First-principles data

[r²SCAN+rVV10] TlMnSbSe3 in P21/m: modulus of the Mn atomic spin moment with SO coupling = 4.13 μB
[r²SCAN+rVV10 with HSE06 band edges] P42/mnm MoO2(100) on P63mc ZnS(10-10) [4H polytype] (remark: this method failed a lab check: a barrier's change between two metals on one substrate): electron Schottky barrier = 2.37 eV, hole Schottky barrier = 1.07 eV